Computed values

[GGA-PBE] TmNiAl₂ (Cmcm, No. 63): unit cell volume (16 atoms) = 277.8 Å³